Calculated properties

* Co2NiGe3 (P4/mmm): PBEsol+DMFT Sommerfeld coefficient γ 21.060 mJ/(mol K²)
* Ir2Rh (P-3m1), (0001) surface, 6.6 Å film: PBEsol+DMFT Sommerfeld coefficient γ 13.011 mJ/(mol K²)
* NiAu3In (I4mm): PBEsol+DMFT Sommerfeld coefficient γ 9.900 mJ/(mol K²)
* MnCoAl (P4/nmm, No. 129): PBEsol+DMFT Sommerfeld coefficient γ 33.33 mJ/(mol K²)
* Mn₂N (dimanganese nitride) (P6₃/mmc, No. 194): PBEsol+DMFT Sommerfeld coefficient γ 9.618 mJ/(mol K²)
* TiNb₃S₄Se₄ (P3m1, No. 156), at 1.5 GPa: PBEsol+DMFT Sommerfeld coefficient γ 24.78 mJ/(mol K²)
* TaW4MoN6 (P-6m2), -1.5% biaxial strain in the (11-20) plane: PBEsol+DMFT Sommerfeld coefficient γ 14.12 mJ/(mol K²)
* TiIrCoAl (F-43m, No. 216), at 8 GPa: PBEsol+DMFT Sommerfeld coefficient γ 19.432 mJ/(mol K²)